DFT results

According to r²SCAN, CsNaAu2F8 [Imm2] (remark: doubtful: it relaxed to a cell whose proportions differ from the given one's by over 8%) has a theoretical band gap of 2.76 eV.
According to r2SCAN+rVV10, HfRhNiZn [I-4m2, No. 119] has a volume of 14.3 Å³ per atom.
According to r²SCAN, Au3SbS3 [R3c, No. 161] has a highest polar longitudinal frequency of 356 cm-1.
When BiOF (P4/nmm) is measured, the density is 9.1 g/cm³ (E0_1 type) and a = 3.75, c = 6.23 Å (zavaritskite). At the GGA-PBEsol level, zavaritskite (BiOF) shows a density of 8.949 g/cm³, a mean distance to the nearest neighbour of 2.417 Å, a lattice constant a of 3.970 Å, a lattice constant c of 5.744 Å and a mean distance from the Bi site to its 8 nearest neighbours of 2.455 Å.
According to rVV10, ordered SnS0.25Se1.5Te0.25 [P3m1, No. 156] (uniaxial strain ∥ [11-20]: +3%) has a volume of 27.5 Å³ per atom.
At the PET-MAD-S 1.6 (machine-learned potential) level, LaAl2C2 [P-3m1, No. 164] shows an elastic constant C44 of 124.5 GPa, a Poisson's ratio (Hill average) of 0.167, a longitudinal speed of sound in a polycrystal of 7.288 km/s, a transverse speed of sound in a polycrystal of 4.609 km/s and an elastic Debye temperature of 622.7 K.
According to r2SCAN+rVV10, CrTeS [P3m1] (at 300 K) (remark: metallic, and in good metals electrons carry most of the heat; the lattice part leaves out scattering by electrons, so may be too high) has a lattice thermal conductivity (a) of 6.7 W/(m K), a lattice thermal conductivity (b) of 6.7 W/(m K) and a lattice thermal conductivity (c) of 1.3 W/(m K).
At the r²SCAN level, La2RhIrGa4 [Amm2, No. 38] shows a permittivity at 633 nm (ε1) of -1.1 and a permittivity at 633 nm (ε2) of 21.
According to r²SCAN, Ti5Al2C2N [R-3m, No. 166] has a mean interband ε2 from 800 to 2500 nm of 27.
According to r2SCAN+rVV10, CuAu (101) in contact with dimolybdenum carbide (101) has a spacing of 1.93 Å.
At the r2SCAN+rVV10 level, CaBi4S7 [Cm, No. 8] shows a nearest neighbours (Bi–S) of 2.66 Å and a nearest neighbours (Ca–S) of 2.77 Å.
According to r2SCAN+rVV10, BaAuPuTe3 [Cmcm, No. 63] has a site moments (Pu) of 4.97 μB.
At the GFN1-xTB (tight binding) level, the neutral Nb self-interstitial in NbMoSe4 [R3m, No. 160] (simulation box of 24 atoms) (remark: doubtful: it relaxed to a cell whose proportions differ from the given one's by over 8%) shows a density of states within about 0.4 eV of the Fermi level of 0.670 states/eV per atom.
At the r2SCAN+SOC level, CuHg2BS4 [I-4] (remark: The undoped crystal's own electrons and holes change the coefficient by 10 μV/K or more up to 10¹⁹ per cm³ at 600 K and up to 10²⁰ at 900 K, and the second set's often at heavier doping and lower temperature too. Those values, of which some even have their sign reversed, hang on the gap, and on giving electrons and holes the same relaxation time. r2SCAN usually makes a gap too narrow. HSE06 gives these bands a gap of 1.27 eV) shows a undoped conductivity over relaxation time (a, 300 K) of 0.00037 ×10¹⁸ per Ω m s, a undoped conductivity over relaxation time (a, 600 K) of 0.084 ×10¹⁸ per Ω m s, a undoped conductivity over relaxation time (a, 900 K) of 0.68 ×10¹⁸ per Ω m s, a undoped conductivity over relaxation time (c, 300 K) of 0.00024 ×10¹⁸ per Ω m s, a undoped conductivity over relaxation time (c, 600 K) of 0.053 ×10¹⁸ per Ω m s and a undoped conductivity over relaxation time (c, 900 K) of 0.39 ×10¹⁸ per Ω m s.
At the r2SCAN shifted to the HSE06 gap level, CaBiO3 [R3] shows a refractive index at long wavelengths of 2.34, an electronic permittivity of 5.50, a refractive index at 589 nm of 2.94, a birefringence at long wavelengths of 0.013, a birefringence at 589 nm of 0.041 and an onset of direct absorption at 1 per μm of 2.28 eV.
At the r²SCAN level, BaRh2P2 [I4/mmm, No. 139] shows a states at the Fermi level of 0.65 per eV per atom.